DFT results

compound; space group; system; method; transition level above valence band (+1/0) [eV]; transition level below conduction band (+1/0) [eV]
K₂Te (potassium telluride); #225; strontium atom occupying a potassium lattice site; DD-RSH-CAM; 4.09; 0.14